First-principles data

Within r2SCAN meta-GGA, tetragonal LaPd5Hg2 (#139) is found to have a mass per unit volume of 12.24 g/cm³, a formation energy ΔE_cp relative to the most competing phases of 81 meV/atom, a cohesive energy per atom of 3.66 eV atom⁻¹ and an electronic density of states at the Fermi level N(E_F) of 0.42 per eV per atom.
tetragonal HgAs2 (#98) was studied in r2SCAN meta-GGA, where its mass per unit volume equals 7.47 g/cm³, its cohesive energy per atom equals 2.03 eV atom⁻¹ and its electronic density of states at the Fermi level N(E_F) equals 0.11 per eV per atom.